O32ScTi15 in P-4m2, tetragonal | r²SCANh | unit cell volume 548.6 Å³ | number of formula units Z 1
CuPd5 in Cmmm, orthorhombic | MEAM (force field) | volume of the unit cell 169.1 Å³ | number of atoms in the cell 12 | volume per atom 14.09 Å³
IrNaS2 in R-3m, rhombohedral | MACE-MPA-0+D3(BJ) (machine-learned potential) | cell volume (hexagonal axes) 204.2 Å³ | number of formula units Z 3
In6Te4Se3S in P1 | r2SCAN | unit-cell volume (14 atoms) 393.3 Å³
CaCdSn2 in Amm2, orthorhombic | PBEsol | unit cell volume 218.2 Å³ | number of formula units Z 2
As5CuSn3 in P6_3/mmc, hexagonal | r²SCAN+rVV10 | volume of the unit cell 454.0 Å³ | number of formula units Z 2
Ga2S3 in R-3c, rhombohedral | PBEsol | volume of the unit cell (hexagonal axes, 30 atoms) 538.6 Å³
MgS8SbSc3Zn in R3m, rhombohedral | HSE06 | unit-cell volume (hexagonal axes, Z = 3) 917.3 Å³
chalcopyrite P2SnZn in I-42d, tetragonal | PET-OMAD-S (machine-learned potential) | cell volume 356.4 Å³ | number of atoms in the cell 16 | volume per atom 22.28 Å³
Br6Li2NaPu in R3, rhombohedral | r²SCAN+rVV10 | volume of the unit cell (hexagonal axes, Z = 3) 826.8 Å³
ferroelectric LiO3Ta | r²SCAN+rVV10 | unit-cell volume (hexagonal axes, Z = 6) 312.0 Å³
La5Ru2Bi in I4/mcm | r2SCAN | unit-cell volume 969.3 Å³ | number of formula units Z 4
GeIn2Te in I-42d, tetragonal | r2SCAN | unit cell volume 524.2 Å³ | number of formula units Z 4
Ti2Au2AlTl in P-4m2 | HISS | conventional cell volume 117.6 Å³ | number of formula units Z 1
B2 WMo in Pm-3m | revPBE | unit cell volume 32.33 Å³ | number of formula units Z 1
La2Pd2Cd in P4/mbm | PBE | unit-cell volume (Z = 2) 251.4 Å³ | volume per atom 25.14 Å³
IInO6Sr in P312, trigonal | PET-MAD-S 1.6 (machine-learned potential) | cell volume V 133.9 Å³ | number of formula units Z 1
Bi3P6Sb5Se2 in Cm, monoclinic | r2SCAN (remark: doubtful: it relaxed to a cell whose proportions differ from the given one's by over 8%) | volume of the unit cell (32 atoms) 827.3 Å³ | volume per atom 25.85 Å³
FePdN2 in I-42d | PET-OMat-S (machine-learned potential) | unit-cell volume (16 atoms) 178.9 Å³
CuCrO2 in R-3m | optB88-vdW | volume of the conventional unit cell (hexagonal axes) 131.3 Å³ | number of atoms in the cell 12
MgZn2S3 in I-4m2 | vdW-DF3-opt1 | cell volume 244.1 Å³ | number of formula units Z 2 | volume per atom 20.34 Å³
Ge4Si4VW3 in Imm2, orthorhombic | PBE | unit cell volume (Z = 2) 344.3 Å³
rock salt BrK | AFQMC | cell volume V 277.8 Å³ | number of atoms in the cell 8 | volume per atom 34.73 Å³
BrHTeZr in R3m, rhombohedral | HSE06+D3(BJ) | cell volume V (hexagonal axes) 235.5 Å³ | number of atoms in the cell 12 | volume per atom 19.63 Å³